Within r2SCAN meta-GGA, Pd3Zn7 in C2/m is found to have a K0 of 133 GPa.
Within r2SCAN meta-GGA, Y2Sc3S4 in P-3m1 is found to have an elastic stiffness constant C11 of 158 GPa, an elastic stiffness constant C12 of 40.2 GPa, an elastic stiffness constant C13 of 69.6 GPa, an elastic stiffness constant C33 of 145 GPa, an elastic stiffness constant C44 of 58.8 GPa and an elastic stiffness constant C14 of 26.0 GPa.
Hole carriers in C4A3 (Ca4Al6O13) in I-43m was studied in r²SCAN+SOC (remark: The holes are so heavy that they may hop rather than move in bands, which the calculation assumes), where its (S²σ/τ)_max at T = 300 K equals 1.5 ×10¹⁰ W/(m K² s), its (S²σ/τ)_max at T = 600 K equals 1.9 ×10¹⁰ W/(m K² s) and its (S²σ/τ)_max at T = 900 K equals 3.2 ×10¹⁰ W/(m K² s).
Within r²SCAN+rVV10 with HSE06 band edges, a SnS2/MoTe2 van der Waals heterostructure (remark: unreliable, as it has next to no gap) is found to have a conduction band offset Ec(SnS2) − Ec(MoTe2) of -1.164 eV.